DFT results

Ca₆Pt₅ (space group Immm, No. 71) | r2SCAN | volume: 22.8 Å³/atom
amorphous Ta2O5, interstitial Mg, mean over sites, Fermi level at the valence band's top, against hcp Mg | r2SCAN (remark: the same calculation in HSE06 failed its lab check; a learned potential made the glass) | formation energy (charge +2): -7.81 eV | formation energy (charge +1): -4.32 eV | formation energy (charge 0): -0.81 eV
CsGdSeS (space group P6̄m2, No. 187) | r2SCAN+rVV10 | nearest neighbours (Gd–S): 2.81 Å | nearest neighbours (Gd–Se): 2.90 Å | nearest neighbours (Cs–S): 3.48 Å | nearest neighbours (Cs–Se): 3.54 Å
CaIr₂Zn₄ (space group I4/mmm, No. 139) | r2SCAN | absorption of a small sphere in water (400 to 700 nm): 26 μm²/μm³ | absorption of a small sphere in water (700 to 1350 nm): 6.0 μm²/μm³
tetragonal SrNb₄O₆(001)/rhombohedral RbSmSe₂(112̄0) | r2SCAN+rVV10 | shortest distance across: 2.32 Å | interface dipole: -0.605 eV
BeCu₂ (space group I4/mmm, No. 139) | r2SCAN | phonon-limited resistivity at 300 K: 4.1 μΩ cm
BaPdTeO₆ (space group P312, No. 149), Oᵢ center, in equilibrium with the phases into which the crystal would decompose | r2SCAN with HSE06 band edges | formation energy with Fermi level at valence band top (charge 0): 2.09 eV | formation energy with Fermi level at valence band top (charge -1): 6.22 eV | formation energy with Fermi level at valence band top (charge -2): 9.47 eV
TbCo2Si2 (space group I4/mmm), (101) surface, ending in Si over Co | r2SCAN | outer atoms move out from slab middle (Si): 0.07 Å